DFT results

Sr2ZnSbN in P21/m, #11 was studied in r2SCAN + spin-orbit coupling (remark: The undoped crystal's own electrons and holes change the coefficient by 10 μV/K or more up to 10¹⁹ per cm³ at 900 K, and the second set's often at heavier doping and lower temperature too. Those values hang on the gap, and on giving electrons and holes the same relaxation time. r2SCAN usually makes a gap too narrow. HSE06 gives these bands a gap of 1.00 eV), where its intrinsic thermopower along the most conductive direction at 600 K equals 475 μV/K, its intrinsic thermopower along the most conductive direction at 900 K equals 344 μV/K, its intrinsic thermopower along the second most conductive direction at 600 K equals -241 μV/K, its intrinsic thermopower along the second most conductive direction at 900 K equals -166 μV/K, its Seebeck coeff. (intrinsic, 3rd most conductive direction, 600 K) equals 28 μV/K and its Seebeck coeff. (intrinsic, 3rd most conductive direction, 900 K) equals -26 μV/K.